According to LDA, CoPt2Sn intermetallic in P4/mmm (remark: not the ground state) has a net magnetic moment of 0.80 μB per formula unit.
At the r2SCAN+rVV10 level, RbScCl3 in P63/mmc (remark: the magnetic order is undecided) shows a net magnetic moment of 0.2 μB per formula unit.
According to r2SCAN, CoCu5 intermetallic in P2/m (remark: another spin order may be lower) has a net magnetic moment of 1.80 μB per formula unit.
According to r2SCAN+rVV10, Ta3S2 (tantalum sulfide) in I4/mmm has a net magnetic moment of 0.00 μB per formula unit.
At the r2SCAN+U+rVV10 level, CsIn2TiCl6 (cesium indium titanium chloride) in C2/m shows a net magnetic moment of 0.00 μB per formula unit.
At the r2SCAN level, SnSi6 in P63/mmc shows a net magnetic moment of 0.00 μB per formula unit.
At the r2SCAN+rVV10 level, YSiBr in P-3m1 shows a net magnetic moment of 0.00 μB per formula unit.
At the r2SCAN level, TiBiSc2O6 (titanium bismuth scandium oxide) in R32 (remark: another spin order may be lower) shows a net magnetic moment of 1.0 μB per formula unit.